compound  space group  case  theory  remark  result
Y₂ZrN₃  P-3m1, #164  -  r²SCAN  -  formation energy -2.0 eV/atom
PtGaSb  F-43m, #216  121Sb Mössbauer spectrum  r²SCAN  -  isomer shift against InSb (Sb) -0.59 mm/s; quadrupole coupling (Sb) 0.00 mm/s
glassy In₂O₃-ZnO-GeO₂ (molar ratio 22:43.9:34.1)  -  -  r²SCAN  a learned potential made the glass  static dielectric constant 13.027
arsenic triselenide (As₂Se₃)  P-1, #2  -  HSE06+SOC  -  undoped Seebeck coefficient with scattering by density of states (900 K) -60 μV/K
HfGa₂  I4₁/amd, #141  -  r²SCAN  -  permittivity at 633 nm (ε1) 5.8; permittivity at 633 nm (ε2) 24
Ru₂Si/In₂AsP (110) Schottky contact  -  -  r²SCAN  -  interface energy 0.95 J/m²
NbPdAu₂  P4/mmm, #123  -  r²SCAN  -  states at the Fermi level 0.48 per eV per atom
ceria (CeO₂)  Fm-3m, #225  oxygen vacancy  HSE06  shallow levels aren't counted  highest stable charge 2 e
alpha-pentatantalum trisilicide  I4/mcm, #140  -  r²SCAN  -  percent change of axes for 1 percent of volume (a) 0.32; percent change of axes for 1 percent of volume (c) 0.35
W₃Co₂Al₃  P-62m, #189  -  PET-OMat-S (machine-learned potential)  -  formation energy 0.0 eV/atom
C15 CuBe₂  -  -  r²SCAN  -  states at the Fermi level per eV per atom of its element (Cu 3d) 0.10
Pd₅SnAs₂  Immm, #71  -  PBEsol  -  density of states within about 0.2 eV of the Fermi level 0.501 states/eV per atom
CaRu₄P₃  P4/mmm, #123  -  r²SCAN  -  field gradient Vzz (Ca) -2.34 ×10²¹ V/m²; field gradient's asymmetry (Ca) 0.00; quadrupole coupling size (Ca) 2.31 MHz; highest NQR line (Ca) 0.496 MHz; field gradient Vzz (Ru) 2.60 ×10²¹ V/m²; field gradient's asymmetry (Ru) 0.45
Hf₂N₂S  Immm, #71  -  HSE06  -  volume 16 Å³/atom
Ca₂PtNiGe₂  P-4m2, #115  -  PBEsol+DMFT  -  largest lasting moment of a d shell in the paramagnet 0.157 μB; largest instantaneous moment of a d shell 0.987 μB; mass enhancement of the quasiparticles 1.172
Ni (100) (Fm-3m) grown on NbAs (001) (I4₁md)  -  -  r2SCAN+rVV10  -  shortest distance across 2.60 Å
C₃₄H₃₀O₈  P-1, #2  -  r2SCAN+rVV10  -  distance to the next valence band 0.69 eV
ScCu₉Sn₂  R-3m, #166  -  r²SCAN  -  states at Fermi level with spin-orbit coupling 0.49 per eV per atom
HoNiSi₂  Cmcm, #63  -  r²SCAN  -  formation energy -0.9 eV/atom
ScFe2BC  Cmcm  (112) surface, slab: large  learned potential, on a structure that it relaxed and DFT didn't  -  adsorption energy of H by a learned potential, on a structure that it relaxed and DFT didn't -0.78 eV
Sc₂ZrAl₅  I4/mmm, #139  -  r²SCAN  -  mean Bader charge (Sc) 1.18 e; mean Bader charge (Zr) 0.88 e; mean Bader charge (Al) -0.65 e
K₂BeSi₄O₁₀  P2₁/c, #14  -  r²SCAN  -  electron effective mass 0.53 m_e
hexagonal perovskite Ba₅Nb₄O₁₅(0001) surface  -  -  r²SCAN  -  surface energy 0.7 J/m2
TiVSi  P4/nmm  +2% uniaxial strain along [100]  r²SCAN  -  volume 14 Å³/atom
SrIr2Al3  Cmcm  -  r²SCAN  -  unscreened plasma energy of free electrons 3.45 eV; least unscreened plasma energy over polarisations 3.32 eV; lowest plasmon 16.00 eV; plasmonic quality −ε1/ε2 at 633 nm 0.69; sunlight absorbed by an opaque piece 42 %; daylight through a 10 nm film 45 %
AgTaS₃  Cmcm, #63  -  HSE06+SOC  -  undoped conductivity over relaxation time (a, 300 K) 0.00027 ×10¹⁸ per Ω m s; undoped conductivity over relaxation time (a, 600 K) 0.040 ×10¹⁸ per Ω m s; undoped conductivity over relaxation time (a, 900 K) 0.27 ×10¹⁸ per Ω m s; undoped conductivity over relaxation time (b, 300 K) 0.00027 ×10¹⁸ per Ω m s; undoped conductivity over relaxation time (b, 600 K) 0.041 ×10¹⁸ per Ω m s; undoped conductivity over relaxation time (b, 900 K) 0.28 ×10¹⁸ per Ω m s
Hf₂ON₂  P1, #1  -  r²SCAN  -  electron mass (at 6° from [10−1]) 0.60 m_e; electron mass (at 5° from the normal to the ac plane) 0.68 m_e; electron mass (at 5° from [101]) 0.80 m_e
Al₄SnO₈  C2/m, #12  -  Boltzmann equation in r2SCAN  -  share of the lattice thermal conductivity that is tunnelling between modes at 300 K by the Boltzmann equation in r2SCAN 2.18 %; ratio of the best direction's lattice thermal conductivity to the worst's at 300 K by the Boltzmann equation in r2SCAN 2.21; lattice thermal conductivity in its worst direction at 300 K by the Boltzmann equation in r2SCAN 13.98 W/(m K); mean width of the phonons, as a share of their frequency, at 300 K by the Boltzmann equation in r2SCAN 0.92 %; mean lattice thermal conductivity at 300 K by the Boltzmann equation in r2SCAN 20.92 W/(m K); mean lattice thermal conductivity in r2SCAN at 300 K in grains of 20 nm 7.48 W/(m K)
TaMo₂  Fd-3m, #227  -  BLYP  -  density of states within about 0.2 eV of the Fermi level 1.153 states/eV per atom
MnAu₂Ag  I-4m2, #119  nickel incorporated on the silver sublattice, 1 in 9  PBEsol  -  density of states within about 0.4 eV of the Fermi level 0.414 states/eV per atom; spin polarisation near the Fermi level -28.75 %; net spin moment of the cell 38.01 μB; largest spin moment on one atom 4.061 μB
4H-silicon carbide  -  scandium–vacancy defect pair (Sc_Si–V_C)  HSE06  another spin is within 0.1 eV  net spin moment (charge -1) 0 μB
InGaN2  I-42d  +0.5% biaxial strain in the (001) plane  GFN1-xTB (tight binding)  -  volume 15 Å³/atom